Calculated properties

CrB₂ [R3̄m]
functional: r²SCAN
unit cell volume (hexagonal axes): 139.3 Å³
number of atoms in the cell: 18

AlP [P4₂/mnm]
functional: SG4
cell volume: 170.0 Å³
number of atoms in the cell: 8

PtAl₄Ga [P4/mmm]
functional: r²SCAN+rVV10
unit-cell volume: 105.1 Å³
number of atoms in the cell: 6

chalcopyrite AgGaS₂
functional: r²SCAN
cell volume: 344.3 Å³
number of formula units Z: 4
volume per atom: 21.52 Å³